- Mo<sub>2</sub>O<sub>11</sub>P<sub>2</sub> (space group Pnma, #62), F<sub>O</sub>, site 4c at 0.05 0.25 0.08: r²SCAN with HSE06 band edges emission FWHM at room temperature for hole capture in charge state 0 0.75 eV
- RbNaS (space group P4/nmm), F on S's site: r²SCAN+rVV10 with HSE06 band edges emission FWHM at room temperature for hole capture in charge state 0 0.43 eV
- LiCaYBr6 (space group P-31c), Li vacancy: r²SCAN+rVV10 with HSE06 band edges (remark: further charges may be stable) emission bandwidth at room temperature for electron capture by a center of charge 0 0.60 eV
- Zn<sub>4</sub>SeS<sub>3</sub> (space group P-43m, #215), Se<sub>Zn</sub>: DD-RSH-CAM emission FWHM at room temperature for hole capture in charge state -1 0.65 eV